DFT results

When RhPdZnGa (P4mm) is calculated with DFT (LDA), the density of states within about 0.2 eV of the Fermi level is 0.344 states/eV per atom and the mean Fermi velocity is 5.622 10⁵ m/s.
When W–Pt–P metallic glass (74 at.% W, 8 at.% Pt and 18 at.% P) is calculated with DFT (r2SCAN) (remark: a learned potential made the glass; this method failed its lab check), the total thermal conductivity (600 K) is 9.64 W/(m K).